Simulation summary

rhombohedral Fe<sub>4</sub>GeO<sub>8</sub> [R3m] by r2SCAN+U → net magnetization after relaxing the spin orientations 0.00 T, net magnetic moment per magnetic atom with unconstrained spin directions 0.00 μB